DFT results

formula & space group & method & transverse sound velocity vt of the polycrystalline aggregate [km/s] & elastic Debye temperature θD [K] \\
\hline
CuAgGa2Se4 & I-4 & r2SCAN meta-GGA & 2.070 & 242.0 \\
La₄GeP₂Se & No. 74 & PET-OMat-S (machine-learned potential) & 2.470 & 267.7 \\
Sc₂VAlN & No. 123 & DFT (PBEsol) & 4.800 & 640.6 \\
BaCaZnP2 & Cmc21 & DFT (PBEsol) & 2.811 & 321.9 \\